crystal & space group & functional & cell volume V [Å³] & number of formula units Z \\
\hline
KLi2AgP2O7 & C2221 & r²SCAN+rVV10 & 648.4 & 4 \\